DFT results

| Formula | Symmetry | Functional | ħω_p [eV] | Root mean square (RMS) electron velocity on the Fermi surface [×10⁵ m/s] | λ × ρ_0 [×10⁻¹⁶ Ω m²] | ħω_p,min [eV] | Maximum plasma frequency [eV] | ρλ along the most favorable axis [×10⁻¹⁶ Ω m²] |
|---|---|---|---|---|---|---|---|---|
| Sr₅Ca₂Bi₅ | C2/m, monoclinic | r2SCAN+rVV10 | 1.96 | 4.76 | 67.5 | 0.17 | 3.38 | 22.9 |
| CaCrOTe₂ | C2/m, monoclinic | r2SCAN | 1.83 | 2.97 | 51.7 | 0.79 | 2.93 | 23.3 |
| K₆O₃Cl | P2₁/m, monoclinic | r2SCAN+rVV10 | 0.36 | 0.42 | 173 | 0.17 | 0.54 | 80.5 |
| Mg₈RhSn₂ | Immm, orthorhombic | r2SCAN | 3.95 | 6.21 | 21.6 | 3.60 | 4.52 | 17.4 |